{"compound": "cubic SrN₂O₆(111)/hexagonal GaS(0001)", "method": "r2SCAN+rVV10 with HSE06 band edges", "valence band offset (film relative to the substrate) [eV]": -3.64, "conduction band offset (film relative to the substrate) [eV]": -0.13}